r2SCAN run on Sc4O4S3 (space group Amm2) finished: V/N = 14.2 Å³ per atom
r2SCAN run on MgCuZn3 (space group P63/mmc) finished: V/N = 16.9 Å³ per atom
r2SCAN run on Al2STeSe (space group Cc) finished: V/N = 27.0 Å³ per atom
LDA run on CaPb2S3 (space group I4/mmm) finished: V/N = 24.4 Å³ per atom